Calculated properties

Q: What does DFT (LDA) give for L12 InPt₃ (+0.8% (111) biaxial strain)?
A: The N(E) within ~0.2 eV of E_F is 0.730 states/eV per atom, the avg. Fermi velocity v_F is 4.053 10⁵ m/s, the strain energy is 2.141 meV atom⁻¹ and the average in-plane stress (tensile positive) is 2.835 GPa.

Q: What does DFT-r2SCAN give for Al₃GaN₃P (No. 156)?
A: The N(E) within ~0.2 eV of E_F is 0.132 states/eV per atom.